DFT results

* hexagonal IrRu (P-6m2, No. 187): GGA-PBEsol unit cell volume (2 atoms) 27.35 Å³, volume per atom 13.68 Å³
* cubic Sn₃C₅ (P-43m, No. 215): GGA-PBEsol cell volume (8 atoms) 102.3 Å³
* hexagonal Laves phase Fe₂Hf: r2SCAN meta-GGA conventional cell volume (Z = 4) 174.4 Å³, volume per atom 14.53 Å³
* tetragonal AgZn₃Cu₂Y₆ (I4mm, No. 107): r2SCAN meta-GGA cell volume (Z = 2) 533.2 Å³
* VB3 (R-3m): TM cell volume V (hexagonal axes) 184.7 Å³, number of atoms in the cell 24
* rhombohedral GeSc₂STe₃ (R3m, No. 160): rVV10 unit-cell volume (hexagonal axes, Z = 3) 569.4 Å³
* trigonal ZnPt₂Ge₂ (P-3m1, No. 164): r2SCAN meta-GGA conventional cell volume (5 atoms) 83.95 Å³
* triclinic MnCs₅O₄ (P-1, No. 2): r2SCAN meta-GGA conventional cell volume 532.4 Å³, number of atoms in the cell 20
* orthorhombic SnNiMnO₄ (Imma, No. 74): PBE+U cell volume V 691.6 Å³, number of formula units Z 8, volume per atom 12.35 Å³
* hexagonal Zr₂Lu₃Sc (P-62m, No. 189): GGA-PBEsol unit cell volume (Z = 1) 149.0 Å³
* tetragonal Tl₂TeBr₆ (I4/m, No. 87): rev-vdW-DF2 unit cell volume 592.2 Å³, number of formula units Z 2
* hexagonal Ga₃Rh₂CuSc₃ (P-62m, No. 189): GGA-PBEsol unit cell volume 144.5 Å³, number of atoms in the cell 9
* rhombohedral NaKCl₂ (R-3m, No. 166): r2SCAN meta-GGA cell volume (hexagonal axes) 315.8 Å³, number of formula units Z 3
* wurtzite GaP (P63mc): MACE-MPA-0 (machine-learned potential) conventional cell volume 83.97 Å³, number of formula units Z 2
* monoclinic Mo₂SeS₃ (Cm, No. 8): PBE+D3(BJ) unit cell volume 429.1 Å³, number of formula units Z 4
* Sn6SiGe3 (Imm2): PET-OMAD-S (machine-learned potential) unit cell volume 586.5 Å³, number of atoms in the cell 20
* CaIrO3-type Ga2O3 (Cmcm): GFN1-xTB (tight binding) cell volume 205.7 Å³, number of formula units Z 4
* α-Ti (P63/mmc): DFT-LDA conventional cell volume 32.28 Å³, number of atoms in the cell 2
* tetragonal Zn₂TlLiS₄ (I-42m, No. 121): r2SCAN+rVV10 unit-cell volume (Z = 2) 337.6 Å³
* monoclinic V₂Ti₂CN (C2/m, No. 12): PET-OMAD-S (machine-learned potential) cell volume V 273.8 Å³, number of atoms in the cell 24
* trigonal CrAlCoBSe₆ (P3, No. 143): r2SCAN+rVV10 unit cell volume 1626 Å³, number of formula units Z 8
* pyrite-type SiO2 (Pa-3): LAK unit cell volume (Z = 4) 88.52 Å³
* TiRu2Si (Fm-3m): SevenNet-l3i5 (machine-learned potential) cell volume V 216.6 Å³, number of atoms in the cell 16, volume per atom 13.53 Å³
* tetragonal NbBiBa₂O₆ (I4/m, No. 87): GGA-PBEsol cell volume (Z = 2) 309.3 Å³, volume per atom 15.47 Å³